Calculated properties

Within GGA-PBEsol, Sr2ZnN2 [I4/mmm] (at 5 GPa) is found to have a lowest optical phonon at the zone centre (negative if imaginary) of 107.6 cm⁻¹, a mean lattice thermal conductivity at 300 K of 10.29 W/(m K), a lattice thermal conductivity across the c axis at 300 K of 9.183 W/(m K), a lattice thermal conductivity along the c axis at 300 K of 12.50 W/(m K) and a mean lattice thermal conductivity at 300 K with a single isotope of each element of 10.70 W/(m K). TiWC [P3m1] was studied in MACE-MPA-0 (machine-learned potential), where its lowest optical phonon at the zone centre (negative if imaginary) equals 159.9 cm⁻¹. TaNbMo2 [Fm-3m] was studied in MACE-MPA-0 (machine-learned potential), where its lowest optical phonon at the zone centre (negative if imaginary) equals 175.0 cm⁻¹. cubic Rb2Se was studied in GGA-PBEsol, where its lowest optical phonon at the zone centre (negative if imaginary) equals 78.42 cm⁻¹. GaBP2 [P3m1] was studied in SCAN, where its lowest optical phonon at the zone centre (negative if imaginary) equals 116.6 cm⁻¹. AgPdSn2 [P-3m1] was studied in GGA-PBEsol, where its lowest optical phonon at the zone centre (negative if imaginary) equals 91.82 cm⁻¹, its resistivity from phonons at 300 K (in the basal plane) equals 10.11 μΩ cm, its resistivity from phonons at 300 K (along c) equals 16.54 μΩ cm, its electron-phonon coupling constant λ equals 0.447 and its electrons' mean free path at 300 K equals 9.767 nm. cubic CdSe [F-43m] (+2.4% biaxial strain in the (001) plane) was studied in GGA-PBEsol, where its lowest optical phonon at the zone centre (negative if imaginary) equals 159.6 cm⁻¹, its mean lattice thermal conductivity at 300 K equals 8.532 W/(m K), its lattice thermal conductivity across the c axis at 300 K equals 8.751 W/(m K), its lattice thermal conductivity along the c axis at 300 K equals 8.096 W/(m K) and its mean lattice thermal conductivity at 300 K with a single isotope of each element equals 8.796 W/(m K). Experimentally, CdSe (hexagonal, P63mc) has a thermal conductivity of 6.9 W/(m K) (single crystal, along c, undoped). Experimentally, unstrained CdSe (P63mc) has a thermal conductivity of 9 W/(m K) (300 K, approximate). Experimentally, unstrained CdSe (hexagonal, point group 6mm, P63mc) has a thermal conductivity of 6.2 W/(m K) (single crystal, in the basal plane, 293 K). NbW3 [Pm-3m] was studied in GGA-PBE, where its lowest optical phonon at the zone centre (negative if imaginary) equals 98.41 cm⁻¹.